Computed values

| formula | symmetry | system | functional | remark | result |
|---|---|---|---|---|---|
| BaNiSn2 | R-3m | (11-20) surface, 8.7 Å film | r2SCAN+rVV10 | - | vacuum work function 3.40 eV |
| Ca2ScNi3As4 | P-4m2 | - | DFT (r2SCAN) | - | average Bader volume per Ca atom 13.6 Å³; average Bader volume per Sc atom 11.3 Å³; average Bader volume per Ni atom 15.1 Å³; average Bader volume per As atom 23.4 Å³ |
| Sr2SiO4 | Fddd, orthorhombic | - | DFT (r2SCAN) | - | electron Fröhlich parameter α_e 2.35; electron polaron binding energy E_p 137 meV; polaron mass for electrons 0.70 m_e; mean polar LO phonon energy 56 meV |
| Rb2HgSe2O6 | R-3m, rhombohedral | - | DFT (r2SCAN) | - | VB1–VB2 splitting 0.00 eV |
| NbZr4CN4 | R3m, rhombohedral | neutral vacancy on the N sublattice (VN) (site 2 of 4), pure-element reservoirs, 30-atom supercell | hybrid DFT (HSE06) | doubtful: it includes the strain energy of another functional's geometry | E_f 3.24 eV |
| C3H6NNaO4 | P21/c | - | r2SCAN+rVV10 | - | m_e* 8.10 m_e |
| amorphous Si0.93B0.07O1.13N0.557 | - | - | r2SCAN+rVV10 | a learned potential made the glass | ρ 2.538 g cm⁻³; Young's modulus (Y) 117.513 GPa; average cation coordination 3.897; average distance between bonded atoms 1.656 angstrom; energy of formation -2.192 eV per atom |
| In2Cu2PtIrTi2 | P-4m2, tetragonal | - | DFT (r2SCAN) | - | σ_abs/V for a small spherical nanoparticle in water at λ = 400–700 nm 12 μm²/μm³; σ_abs/V for a small spherical nanoparticle in water at λ = 700–1350 nm 3.1 μm²/μm³ |
| Au5Sr | F-43m, cubic | - | PET-OMAD-S (machine-learned potential) | - | minimum optical phonon frequency ω_min at the Γ point (imaginary modes negative) 38.23 cm^-1 |
| GaZn2Ba8 | C2/m, monoclinic | - | DFT (r2SCAN) | - | elastic constant C11 21.2 GPa; elastic constant C12 8.0 GPa; elastic constant C13 5.3 GPa; elastic constant C22 24.8 GPa; elastic constant C23 6.7 GPa; elastic constant C33 22.0 GPa |
| CdZn3Mg2Se4Te2 | Cm, monoclinic | - | PET-OMAD-S (machine-learned potential) | - | compression modulus 48 GPa |
| Mg2SnO4 | P4122 | Mg 2p3/2 core level | hybrid DFT (HSE06) | - | VBM-referenced binding energy (BE) 46.57 eV |
| Pb3Sr9N2 | P-3m1, trigonal | - | DFT (r2SCAN) | - | total spin mag. moment incl. SO coupling 0.93 μB per formula unit |
| film of monoclinic Co2Al9(101) on orthorhombic W2C(101) | - | - | r2SCAN+rVV10 | - | W_sep 4.24 J m⁻²; closest atomic contact across the interface 1.99 angstrom |
| In2ZnSc | - | (001) surface slab, t_film ≈ 7 Å, surface ∥ parent {0001}_hex, Ga replacing the outermost In | optB88-vdW | - | near-Fermi-level density of states (DOS, window half-width ≈ 0.2 eV) 0.625 states/eV per atom |
| Ir2Ni | P-3m1 | -1% uniaxial strain along [11-20] | HISS | - | calculated VBM–CBM gap 0.00 eV |
| ZrHf3C2 | R-3m, rhombohedral | - | DFT (r2SCAN) | - | ΔH_f -0.73 eV per atom |
| film of α-Pa(101) on rutile IrO2(110) | - | - | r2SCAN+rVV10 | - | W_sep 6.65 J m⁻²; closest atomic contact across the interface 2.21 angstrom; contact potential difference -2.48 eV |
| Cd2Ba2As2O | P6_3/mmc, hexagonal | - | r2SCAN+rVV10 | - | distance to the convex hull 0.0 meV/atom; cohesive energy per atom 3.69 eV per atom; mass density 6.20 g cm⁻³ |
| AlNaAsH | P6_3mc, hexagonal | - | DFT (r2SCAN) | - | distance to the convex hull 0.0 meV/atom; cohesive energy per atom 3.02 eV per atom; mass density 2.81 g cm⁻³ |
| BiEu2Rb2Sb | P4mm, tetragonal | - | r2SCAN+U | - | average spin moment per Eu atom including induced moments 6.96 μ_B |
| V2PuK3O8 | P-3m1, trigonal | - | r2SCAN shifted to the HSE06 gap | - | calculated optical absorption onset relative to E_g 0.09 eV; direct absorption onset at α = 10 μm⁻¹ 2.44 eV; direct absorption coefficient at 589 nm 0.00 per μm; ideal solar cell efficiency η (thickness L = 0.5 μm, direct absorption) 15.7 % |
| Al2Ni | Fm-3m, cubic | cell parameters taken from NiSi2 | DFT (PBEsol) | - | near-Fermi-level density of states (DOS, window half-width ≈ 0.2 eV) 0.393 states/eV per atom; average Fermi velocity 9.450 10⁵ m/s; highest spin moment of any atom 0.000 μ_B |
| ZrCuSiAs-type ZnLaAsO | - | H at an interstitial site (H_{i}) | hybrid DFT (HSE06) | - | transition level ε(+/-) measured from the VBM 0.82 eV; transition level ε(+/-) measured down from the CBM 0.48 eV |
| CuPbP2O7 | P2_1/c, monoclinic | at T = 600 K | DFT (r2SCAN) | - | force from third-order IFCs as % of that from second-order IFCs at classical thermal displacements 20; percent 4-phonon contribution to τ⁻¹ of heat-carrying phonons 19; wave-like tunneling share of κ_L in percent 59 |
| ReTa3S6Se2 | Imm2, orthorhombic | - | HISS | - | near-Fermi-level density of states (DOS, window half-width ≈ 0.4 eV) 0.270 states/eV per atom |
| AlAgSi2O6 | C2/c, monoclinic | Ag 3d5/2 XPS peak | hybrid DFT (HSE06) | - | VBM-referenced binding energy (BE) 364.57 eV |
| monoclinic ZrO2 | - | substitutional F impurity at the O site neighboring a substitutional Ga impurity at the Zr site (FO–GaZr) | PBE0 | the host may rearrange around F_O–Ga_Zr(+2) | transition level ε(2+/+) measured from the VBM 0.64 eV |
| C7H6Cl2OS | P2_12_12_1, orthorhombic | - | r2SCAN+rVV10 | - | distance to the convex hull 262 meV/atom; cohesive energy per atom 4.64 eV per atom; mass density 1.67 g cm⁻³ |
| InAgZr2 | I4/mmm, tetragonal | neutral vacancy on the Ag sublattice (VAg), 32-atom supercell | DFT (PBEsol) | - | near-Fermi-level density of states (DOS, window half-width ≈ 0.4 eV) 0.955 states/eV per atom |
| MoCsH2Cl8 | P-1, triclinic | - | r2SCAN+U+rVV10 | - | net spin moment 0.00 μB/atom |
| Pd3Au2Sn2 | C2/m | - | DFT (r2SCAN) | - | maximum ρλ over the transport axes 17.8 ×10⁻¹⁶ Ω m² |